SrHg2Sn2 (space group C2/m) | r2SCAN meta-GGA | distance to the convex hull 0.0 meV/atom | cohesive energy (E_coh) 2.25 eV atom⁻¹ | total DOS at the Fermi energy 0.20 per eV per atom | bare Sommerfeld coefficient 2.35 mJ/(mol K²) | volumetric mass density 8.51 g/cm3 | DFT+SOC formation energy -0.428 eV atom⁻¹
SrRhIrAs2 (space group I-4m2) | r2SCAN meta-GGA | distance to the convex hull 7 meV/atom | cohesive energy (E_coh) 4.82 eV atom⁻¹ | total DOS at the Fermi energy 0.41 per eV per atom | bare Sommerfeld coefficient 4.85 mJ/(mol K²) | volumetric mass density 8.82 g/cm3 | DFT+SOC formation energy -0.791 eV atom⁻¹
La3Al3Sn2 (space group Cmcm) | r2SCAN meta-GGA | distance to the convex hull 78 meV/atom | cohesive energy (E_coh) 4.26 eV atom⁻¹ | total DOS at the Fermi energy 0.54 per eV per atom | bare Sommerfeld coefficient 10.08 mJ/(mol K²) | volumetric mass density 5.42 g/cm3 | DFT+SOC formation energy -0.625 eV atom⁻¹
Zr2NiRu (space group P4/mmm) | r2SCAN meta-GGA | distance to the convex hull 84 meV/atom | cohesive energy (E_coh) 6.09 eV atom⁻¹ | total DOS at the Fermi energy 0.51 per eV per atom | bare Sommerfeld coefficient 4.76 mJ/(mol K²) | volumetric mass density 8.41 g/cm3
CeP6N12H4 (space group Fmm2) | r2SCAN meta-GGA | distance to the convex hull 47 meV/atom | cohesive energy (E_coh) 4.58 eV atom⁻¹ | total DOS at the Fermi energy 0.04 per eV per atom | bare Sommerfeld coefficient 2.3 mJ/(mol K²) | volumetric mass density 3.33 g/cm3
Ba3CaMg (space group Pm-3m) | r2SCAN meta-GGA | distance to the convex hull 75 meV/atom | cohesive energy (E_coh) 1.95 eV atom⁻¹ | total DOS at the Fermi energy 0.97 per eV per atom | bare Sommerfeld coefficient 11.40 mJ/(mol K²) | volumetric mass density 3.05 g/cm3
IrCuZn2 (space group I4/mmm) | r2SCAN meta-GGA | distance to the convex hull 22 meV/atom | cohesive energy (E_coh) 3.70 eV atom⁻¹ | total DOS at the Fermi energy 0.26 per eV per atom | bare Sommerfeld coefficient 2.44 mJ/(mol K²) | volumetric mass density 12.26 g/cm3 | DFT+SOC formation energy -0.197 eV atom⁻¹
Pt2Cu5Au2 (space group C2/m) | r2SCAN meta-GGA | distance to the convex hull 81 meV/atom | cohesive energy (E_coh) 4.24 eV atom⁻¹ | total DOS at the Fermi energy 0.37 per eV per atom | bare Sommerfeld coefficient 7.92 mJ/(mol K²) | volumetric mass density 14.5 g/cm3 | DFT+SOC formation energy -0.049 eV atom⁻¹
Y2CuZn (space group P4/mmm) | r2SCAN meta-GGA | distance to the convex hull 13 meV/atom | cohesive energy (E_coh) 3.70 eV atom⁻¹ | total DOS at the Fermi energy 0.70 per eV per atom | bare Sommerfeld coefficient 6.64 mJ/(mol K²) | volumetric mass density 5.87 g/cm3
Cs2NaCdF6 (space group Fm-3m) | r2SCAN meta-GGA | distance to the convex hull 4 meV/atom | cohesive energy (E_coh) 3.45 eV atom⁻¹ | total DOS at the Fermi energy 0.64 per eV per atom | bare Sommerfeld coefficient 15.0 mJ/(mol K²) | volumetric mass density 4.83 g/cm3
LaMgPd2Zn2 (space group P-3m1) | r2SCAN meta-GGA | distance to the convex hull 23 meV/atom | cohesive energy (E_coh) 3.43 eV atom⁻¹ | total DOS at the Fermi energy 0.40 per eV per atom | bare Sommerfeld coefficient 5.70 mJ/(mol K²) | volumetric mass density 7.23 g/cm3
BaMg3 (space group Cmcm) | r2SCAN meta-GGA | distance to the convex hull 71 meV/atom | cohesive energy (E_coh) 1.81 eV atom⁻¹ | total DOS at the Fermi energy 0.63 per eV per atom | bare Sommerfeld coefficient 5.96 mJ/(mol K²) | volumetric mass density 2.68 g/cm3
Ca6As2ON (space group P4/mmm) | r2SCAN meta-GGA | distance to the convex hull 102 meV/atom | cohesive energy (E_coh) 4.14 eV atom⁻¹ | total DOS at the Fermi energy 0.27 per eV per atom | bare Sommerfeld coefficient 6.3 mJ/(mol K²) | volumetric mass density 3.35 g/cm3
Ca6RhSb2 (space group P-62m) | r2SCAN+rVV10 | distance to the convex hull 38 meV/atom | cohesive energy (E_coh) 3.54 eV atom⁻¹ | total DOS at the Fermi energy 0.30 per eV per atom | bare Sommerfeld coefficient 6.39 mJ/(mol K²) | volumetric mass density 3.73 g/cm3 | DFT+SOC formation energy -0.789 eV atom⁻¹
La2Au3Al (space group Pmm2) | r2SCAN meta-GGA | distance to the convex hull 8 meV/atom | cohesive energy (E_coh) 4.49 eV atom⁻¹ | total DOS at the Fermi energy 0.64 per eV per atom | bare Sommerfeld coefficient 9.06 mJ/(mol K²) | volumetric mass density 10.26 g/cm3 | DFT+SOC formation energy -0.892 eV atom⁻¹
Ca2Rh2In3Sn (space group Cm) | r2SCAN meta-GGA | distance to the convex hull 0.0 meV/atom | cohesive energy (E_coh) 3.84 eV atom⁻¹ | total DOS at the Fermi energy 0.48 per eV per atom | bare Sommerfeld coefficient 9.04 mJ/(mol K²) | volumetric mass density 7.00 g/cm3 | DFT+SOC formation energy -0.654 eV atom⁻¹
Sc2Ni3Cu (space group P63/mmc) | r2SCAN meta-GGA | distance to the convex hull 0.0 meV/atom | cohesive energy (E_coh) 4.75 eV atom⁻¹ | total DOS at the Fermi energy 0.51 per eV per atom | bare Sommerfeld coefficient 7.20 mJ/(mol K²) | volumetric mass density 6.66 g/cm3
Ni2InGe (space group P21/m) | r2SCAN meta-GGA | distance to the convex hull 48 meV/atom | cohesive energy (E_coh) 4.10 eV atom⁻¹ | total DOS at the Fermi energy 0.39 per eV per atom | bare Sommerfeld coefficient 3.64 mJ/(mol K²) | volumetric mass density 8.35 g/cm3
Sr2Ir4Ga3Ge (space group P-4m2) | r2SCAN meta-GGA | distance to the convex hull 65 meV/atom | cohesive energy (E_coh) 5.07 eV atom⁻¹ | total DOS at the Fermi energy 0.45 per eV per atom | bare Sommerfeld coefficient 10.6 mJ/(mol K²) | volumetric mass density 10.69 g/cm3 | DFT+SOC formation energy -0.598 eV atom⁻¹
Ca2MoNi3P4 (space group P-4m2) | r2SCAN meta-GGA | distance to the convex hull 69 meV/atom | cohesive energy (E_coh) 4.58 eV atom⁻¹ | total DOS at the Fermi energy 0.29 per eV per atom | bare Sommerfeld coefficient 6.7 mJ/(mol K²) | volumetric mass density 5.26 g/cm3
BaAgF6 (space group R-3m) | r2SCAN meta-GGA | distance to the convex hull 88 meV/atom | cohesive energy (E_coh) 3.44 eV atom⁻¹ | total DOS at the Fermi energy 0.37 per eV per atom | bare Sommerfeld coefficient 6.88 mJ/(mol K²) | volumetric mass density 4.88 g/cm3
SrRh6Ge4 (space group P-6m2) | r2SCAN meta-GGA | distance to the convex hull 0.0 meV/atom | cohesive energy (E_coh) 5.22 eV atom⁻¹ | total DOS at the Fermi energy 0.38 per eV per atom | bare Sommerfeld coefficient 9.8 mJ/(mol K²) | volumetric mass density 9.56 g/cm3
ScZrInGa (space group P4mm) | r2SCAN meta-GGA | distance to the convex hull 93 meV/atom | cohesive energy (E_coh) 4.29 eV atom⁻¹ | total DOS at the Fermi energy 0.70 per eV per atom | bare Sommerfeld coefficient 6.56 mJ/(mol K²) | volumetric mass density 6.56 g/cm3
CoPtO2 delafossite | r2SCAN meta-GGA | distance to the convex hull 0.0 meV/atom | cohesive energy (E_coh) 5.10 eV atom⁻¹ | total DOS at the Fermi energy 0.10 per eV per atom | bare Sommerfeld coefficient 0.92 mJ/(mol K²) | volumetric mass density 11.61 g/cm3 | DFT+SOC formation energy -1.074 eV atom⁻¹
ordered Cu2Se2.5S0.5 (space group Pmmn) | r2SCAN meta-GGA | distance to the convex hull 71 meV/atom | cohesive energy (E_coh) 3.23 eV atom⁻¹ | total DOS at the Fermi energy 0.64 per eV per atom | bare Sommerfeld coefficient 7.60 mJ/(mol K²) | volumetric mass density 5.86 g/cm3
Pr3Os4Ge13 (space group Pm-3n) | r2SCAN meta-GGA (remark: 4f levels left out) | distance to the convex hull 81 meV/atom | total DOS at the Fermi energy 0.43 per eV per atom | bare Sommerfeld coefficient 20.2 mJ/(mol K²) | volumetric mass density 9.22 g/cm3 | DFT+SOC formation energy -0.308 eV atom⁻¹
Y5GaSe4 (space group I4/m) | r2SCAN meta-GGA | distance to the convex hull 0.0 meV/atom | cohesive energy (E_coh) 5.19 eV atom⁻¹ | total DOS at the Fermi energy 0.30 per eV per atom | bare Sommerfeld coefficient 7.2 mJ/(mol K²) | volumetric mass density 5.64 g/cm3
BaRhIr2Ga4 (space group R-3m) | r2SCAN meta-GGA | distance to the convex hull 69 meV/atom | cohesive energy (E_coh) 4.72 eV atom⁻¹ | total DOS at the Fermi energy 0.39 per eV per atom | bare Sommerfeld coefficient 7.36 mJ/(mol K²) | volumetric mass density 10.03 g/cm3 | DFT+SOC formation energy -0.577 eV atom⁻¹
Mn(O2)F4 (space group P-1) | r2SCAN+rVV10 | distance to the convex hull 77 meV/atom | cohesive energy (E_coh) 3.62 eV atom⁻¹ | total DOS at the Fermi energy 0.32 per eV per atom | bare Sommerfeld coefficient 5.25 mJ/(mol K²) | volumetric mass density 3.08 g/cm3
MnCrN2 (space group P63/mmc) | r2SCAN meta-GGA | distance to the convex hull 230 meV/atom | cohesive energy (E_coh) 4.57 eV atom⁻¹ | total DOS at the Fermi energy 0.24 per eV per atom | bare Sommerfeld coefficient 2.24 mJ/(mol K²) | volumetric mass density 6.30 g/cm3
La2NiPd3Sb4 (space group P-4m2) | r2SCAN meta-GGA | distance to the convex hull 42 meV/atom | cohesive energy (E_coh) 4.37 eV atom⁻¹ | total DOS at the Fermi energy 0.40 per eV per atom | bare Sommerfeld coefficient 9.3 mJ/(mol K²) | volumetric mass density 8.46 g/cm3 | DFT+SOC formation energy -0.870 eV atom⁻¹
Cu2GeTeSe2 (space group Imm2) | r2SCAN meta-GGA | distance to the convex hull 11 meV/atom | cohesive energy (E_coh) 3.40 eV atom⁻¹ | total DOS at the Fermi energy 0.03 per eV per atom | bare Sommerfeld coefficient 0.36 mJ/(mol K²) | volumetric mass density 5.79 g/cm3 | DFT+SOC formation energy -0.233 eV atom⁻¹